[DFT-r2SCAN] NaLiNb2O4 (space group P-3m1): formation energy = -2.5 eV per atom